half-Heusler VCoSn in F-43m, at 300 K
functional: r²SCAN
frequency below which heat is carried (50%): 84 cm-1
frequency below which heat is carried (90%): 225 cm-1